Within optB88-vdW, ordered Mg₀.₅Zn₀.₂₅Hg₀.₂₅S₀.₂₅Se₀.₇₅ (space group Pm, no. 6) (at a pressure of 2 GPa) is found to have a computed smallest valence-to-conduction band gap at the same k-point of 1.143 eV. ordered ZnGeAs₁.₅P₀.₅ (space group C2, no. 5) was studied in DFT (r2SCAN), where its phonon cut-off frequency ν_max equals 367 cm-1, its highest LO phonon frequency at Γ equals 367 cm-1, its first moment of the normalized phonon density of states equals 193 cm-1, its Debye temperature from the mean phonon frequency equals 371 K, its largest phonon DOS gap equals 46 cm-1 and its zero-point vibrational energy (ZPVE) equals 35.9 meV/atom. LaNiCuAl (space group R3m) was studied in DFT (r2SCAN), where its Fermi-level DOS projected onto La 5d orbitals (per eV per La atom) equals 0.94, its Fermi-level DOS projected onto La 4f orbitals (per eV per La atom) equals 0.079, its Fermi-level DOS projected onto Ni 3d orbitals (per eV per Ni atom) equals 0.54, its Fermi-level DOS projected onto Cu 3d orbitals (per eV per Cu atom) equals 0.12 and its Fermi-level DOS projected onto Al 3p orbitals (per eV per Al atom) equals 0.60. In₂AgMg₄Ba (space group R3̄m, no. 166) was studied in DFT (r2SCAN), where its Im ε_inter at ħω = 3 eV equals 10 and its Im ε_inter at ħω = 5 eV equals 1.8. Within DFT (r2SCAN), Ta₂ZnO₄ (space group P6₃/mmc, no. 194) is found to have a compression modulus of 173 GPa. Within HSE06 + SOC, holes in cadmium monouranate (space group Cmmm, no. 65) is found to have a Seebeck coefficient α for a doping density of 1e+18/cm³ at 900 K of 857 uV/K, a Seebeck coefficient α for a doping density of 1e+19/cm³ at 900 K of 659 uV/K, a Seebeck coefficient α for a doping density of 1e+20/cm³ at 900 K of 460 uV/K and a Seebeck coefficient α for a doping density of 1e+21/cm³ at 900 K of 261 uV/K. Within r2SCAN+rVV10, CsC₄O₃SF₉ (space group P2₁, no. 4) is found to have a vibrational Helmholtz energy A_vib at 50 K of 98 meV/atom, a vibrational Helmholtz energy A_vib at 100 K of 94 meV/atom, a vibrational Helmholtz energy A_vib at 200 K of 81 meV/atom, a vibrational Helmholtz energy A_vib at 298 K of 62 meV/atom, a vibrational Helmholtz energy A_vib at 600 K of -27 meV/atom and a vibrational Helmholtz energy A_vib at 1000 K of -194 meV/atom. Within DFT (r2SCAN), WMnMg₂O₆ (space group P2₁/c, no. 14) is found to have a compression modulus of 140 GPa.